DFT results

crystal	space group	theory	density of states within about 0.2 eV of the Fermi level [states/eV per atom]	spin polarisation near the Fermi level [%]
Ti3Se4	C2/m	DFT (PBEsol)	0.843	7.81